DFT results

compound & symmetry & functional & formation energy [eV/atom] \\
\hline
PPtSr2 & Amm2 & DFT-r2SCAN & -1.0 \\